Calculated properties

| formula | space group | method | result |
|---|---|---|---|
| Mg14NiAlO16 | Pmmm, no. 47 | r2SCAN+U | unit-cell volume 296.6 Å³; number of atoms in the cell 32 |
| Cs2SiAsP | Ima2, no. 46 | HSE06 | unit cell volume (20 atoms) 701.7 Å³ |
| Fe2Pd3Ag3 | P4mm, no. 99 | PBE | volume of the conventional unit cell 125.5 Å³; number of formula units Z 1 |
| Sr3C4Te | Immm | r2SCAN | conventional cell volume (16 atoms) 378.2 Å³; volume per atom 23.64 Å³ |
| Co2PtAl | Pmmm, no. 47 | PBEsol | unit-cell volume 48.98 Å³; number of formula units Z 1 |
| Li2BaSrP2 | P-3m1, no. 164 | r2SCANh | volume of the conventional unit cell 142.7 Å³; number of formula units Z 1 |
| Cd3Zn3Te3SSe2 | Cm, no. 8 | PET-OMat-S (machine-learned potential) | unit cell volume 693.0 Å³; number of atoms in the cell 24; volume per atom 28.88 Å³ |
| C15 NbCo2 | Fd-3m | r2SCAN+D4 | cell volume 309.4 Å³; number of atoms in the cell 24 |
| Na2ZnO2 | I4/mmm, no. 139 | LDA | conventional cell volume (Z = 2) 132.6 Å³ |
| V10InGa | C2/m, no. 12 | r2SCAN | cell volume 334.9 Å³; number of atoms in the cell 24; volume per atom 13.95 Å³ |
| LaAu4Al8Si | P4mm, no. 99 | r2SCAN | unit cell volume (14 atoms) 262.2 Å³ |
| CaMg3H4N4 | P2, no. 3 | r2SCAN | volume of the unit cell (12 atoms) 126.0 Å³ |
| SrCaBi4O8 | Cm, no. 8 | HSE06+D3(BJ) | cell volume 468.7 Å³; number of formula units Z 2; volume per atom 16.74 Å³ |
| omeiite (OsAs2) | Pnnm | PBE | volume of the unit cell 104.2 Å³; number of atoms in the cell 6; volume per atom 17.37 Å³ |
| YIn3O3 | Cmc21, no. 36 | r2SCAN | unit cell volume (56 atoms) 1036 Å³ |
| CsAg5Te3 | P42/mnm, no. 136 | AM05 | volume of the conventional unit cell (36 atoms) 962.3 Å³ |
| Al2NiAg3 | C2/m, no. 12 | PBEsol | unit-cell volume 182.4 Å³; number of formula units Z 2 |
| LiBiF4 | R-3m, no. 166 | r2SCAN+D3(BJ) | cell volume V (hexagonal axes) 243.3 Å³; number of atoms in the cell 18 |
| PbSn4S5 | I4, no. 79 | r2SCAN | cell volume (20 atoms) 507.2 Å³ |
| MgF2 | Imma, no. 74 | r2SCAN | cell volume V 216.4 Å³; number of atoms in the cell 12; volume per atom 18.03 Å³ |
| PbMg3TeSSe2 | Cm, no. 8 | r2SCAN | unit-cell volume 465.0 Å³; number of atoms in the cell 16 |
| Tm3YCo2Ga6 | P63/mmc, no. 194 | PBE | cell volume 455.0 Å³; number of atoms in the cell 24 |
| LiNiF4 | I41md, no. 109 | r2SCAN | conventional cell volume (24 atoms) 242.2 Å³; volume per atom 10.09 Å³ |
| VAu3 | P4/nmm | r2SCAN | volume of the unit cell (Z = 2) 132.5 Å³ |